Computed values

We ran r2SCAN on Ba2Cu2PtO6 (space group #166) and found that its volume per atom is 14.4 Å^3/atom.
When CdSe (0001) with a Ti overlayer is calculated with r2SCAN with HSE06 band edges (remark: this method failed a lab check: a barrier's change between two contacts on one III–V crystal; this method failed a lab check: a barrier's change between two nitrides or other such compounds on Si or Ge), the n-type barrier height is -0.520 eV and the p-type barrier height is 1.93 eV.
We ran r2SCAN+U+rVV10 on MnRe2O8 (space group C2/m) and found that its E_hull is 0.0 meV per atom, its density ρ is 5.78 g/cm3 and its E_form (SOC) is -1.874 eV atom⁻¹. When MnRe2O8 (phase not stated) is measured, the density is 5.12 g/cm³.
When Cmcm Pd3Te2(010) on Fm-3m KF(100) is calculated with r2SCAN+rVV10 with HSE06 band edges (remark: this method failed a lab check: a barrier's change between two metals on one substrate), the n-type barrier height is 3.88 eV and the p-type barrier height is 4.52 eV.
We ran r2SCAN+U on Sr3Fe2TiO9 (space group #123) and found that its unscreened free-electron (Drude) plasma energy is 2.23 eV, its minimum principal-axis bare plasma energy ħω_p,min is 1.22 eV, its solar absorptance αs (opaque) is 73 %, its daylight transmittance of a 10 nm film is 70 %, its width of the hyperbolic region is 0.00 eV and its average interband ε₂ between 800 and 2500 nm is 6.5.
We ran r2SCAN on U3Pt4 (space group #148) and found that its PDOS(EF) of uranium 6d orbitals per eV per atom of U is 0.64, its PDOS(EF) of uranium 5f orbitals per eV per atom of U is 1.89 and its PDOS(EF) of platinum 5d orbitals per eV per atom of Pt is 0.23.
When Mn5Ge (space group #65) is calculated with r2SCAN, the C11 is 128 GPa, the C12 is 60.2 GPa, the C13 is 30.1 GPa, the C22 is 98.7 GPa, the C23 is 65.7 GPa and the C33 is 116 GPa.
When Ti4AlSnC2 (space group P-6m2) is calculated with r2SCAN, the volume-normalized absorption cross section of a small nanosphere in water (400–700 nm) is 13 μm²/μm³ and the volume-normalized absorption cross section of a small nanosphere in water (700–1350 nm) is 5.7 μm²/μm³.
When n-type carriers in strontium nickelate (space group #186) is calculated with HSE06 + spin-orbit coupling, the peak thermoelectric power factor per relaxation time at room temperature is 26 ×10¹⁰ W/(m K² s), the peak thermoelectric power factor per relaxation time at 600 K is 43 ×10¹⁰ W/(m K² s) and the peak thermoelectric power factor per relaxation time at 900 K is 46 ×10¹⁰ W/(m K² s).
When GaTaVO6 (space group #102) is calculated with r2SCAN+U, the band gap pressure coefficient is 0.6 meV/GPa, the computed band-gap deformation potential dE_g/d ln V is -0.14 eV, the computed hydrostatic deformation potential of the lowest direct gap (dE/d ln V) is -0.14 eV, the logarithmic derivative of the magnetic moment with respect to volume is 0.50 and the bulk modulus is 243 GPa.
We ran r2SCAN on Ti2Ni3Al (space group #65) and found that its formation energy is -0.46 eV atom⁻¹.
When anti-CdI2-type Ti2O (space group P-3m1) is calculated with r2SCAN, the transition temperature Tc calculated with μ* set to 0.10 is 0.00 K and the transition temperature Tc calculated with μ* set to 0.16 is 0.00 K.
When Ba3SrAu2O (space group #12) (under uniaxial strain of +1% in the [010] direction) is calculated with vdW-DF-cx, the DOS within ~0.2 eV of EF is 0.743 states/eV per atom.
When a N atom occupying an O lattice site (NO) in barium calcium tungstate (space group #87) (4e Wyckoff site, (x, y, z) = (0, 0, 0.27)) is calculated with r2SCAN with HSE06 band edges, the unpaired-electron count n_unp at a net charge of +3 is 0.00, the unpaired-electron count n_unp at a net charge of +2 is 1, the unpaired-electron count n_unp at a net charge of +1 is 0.00 and the unpaired-electron count n_unp at a net charge of -1 is 0.00.
When NaLiReCl6 (space group #163) is calculated with r2SCAN, the ΘCW is -34 K.
When Sr3CaIr2O9 (space group #14) is calculated with r2SCAN, the magnitude of the Ir spin magnetic moment with spin-orbit coupling is 0.74 μB, the magnitude of the O spin magnetic moment with spin-orbit coupling is 0.14 μB and the total spin magnetic moment with spin-orbit coupling is 3.61 μB per formula unit.
We ran rVV10 on Sn3WS2Se3 (space group #156) and found that its volume per atom is 24.8 Å^3/atom.
When a CaInGe2Te4(01-18) slab (space group #166) is calculated with r2SCAN, the WF is 4.31 eV.
We ran r2SCAN shifted to the HSE06 gap on Ba2SrWO6 (space group R-3) and found that its refractive index in the long-wavelength limit is 2.03, its high-frequency dielectric constant is 4.11, its index of refraction n for 589 nm light is 2.08, its long-wavelength Δn is 0.016, its birefringence at 589 nm is 0.017 and its Abbe number Vd is 28.
When NiRhSn4 (space group P4/mmm) is calculated with r2SCAN, the volume-normalized absorption cross section of a small nanosphere in water (400–700 nm) is 15 μm²/μm³ and the volume-normalized absorption cross section of a small nanosphere in water (700–1350 nm) is 6.0 μm²/μm³.
When Sr3Mg5Zn6 (space group #71) is calculated with r2SCAN, the first-neighbor distance r(Zn–Zn) is 2.64 angstrom, the shortest Mg–Zn bond length is 2.73 angstrom, the shortest Sr–Zn bond length is 3.38 angstrom and the shortest Sr–Mg bond length is 3.39 angstrom.
We ran r2SCAN+rVV10 with HSE06 band edges on a S vacancy defect (VS) in tungsten disulfide (space group #187) (at (x, y, z) = (0, 0, 0.4), Wyckoff 2g) (remark: further charges may be stable) and found that its unpaired-electron count n_unp at a net charge of 0 is 0.00 and its unpaired-electron count n_unp at a net charge of -1 is 1.
When FeSe2 (space group I-42d) is calculated with derived from r2SCAN and from the RPA on formation and cohesion (on r2SCAN's orbitals), the ΔEf(RPA) − ΔEf(DFT) is 0.08 eV atom⁻¹.
We ran LDA on an isolated sheet of SnAsSe3 (space group #186) (layer count 1) (remark: doubtful) and found that its WF is 5.11 eV.
When Ba5As2O2 (space group #46) is calculated with r2SCAN+rVV10 and r2SCAN, the strongest infrared line wavenumber is 227 1/cm, the IIR of the strongest band is 904 km/mol, the total infrared absorption intensity is 4649 km/mol and the highest LO frequency of the IR-active modes is 386 1/cm.
We ran r2SCAN+U on MnZrNbO6 (space group #102) and found that its shortest Nb–O bond length is 1.91 angstrom, its shortest Mn–O bond length is 1.95 angstrom and its shortest Zr–O bond length is 2.07 angstrom.
When CoIn2 (space group #70) (at 7.5 GPa) is calculated with PBEsol, the DOS within ~0.4 eV of EF is 0.882 states/eV per atom.
When Sc2ZrAgN (space group #123) is calculated with r2SCAN, the computed energy band gap is 0.00 eV.
We ran r2SCAN on Zn2In2O5 (space group #160) (remark: without LO-TO splitting) and found that its highest optical phonon frequency at Γ is 693 1/cm.
We ran PBEsol on La2PdCuGe2 (space group #187) (under uniaxial strain of +0.8% in the [1-100] direction) (remark: without LO-TO splitting) and found that its highest optical phonon frequency at Γ is 231 1/cm.
When GaSiTe3 (space group #12) is calculated with r2SCAN+rVV10, the Te 5p orbital occupancy per atom is 4.2 and the occupied Te 5p band centre relative to the VBM is -2.69 eV.
We ran r2SCAN on CaY2HfAs4 (space group P2/m) and found that its average interband ε₂ between 800 and 2500 nm is 7.6.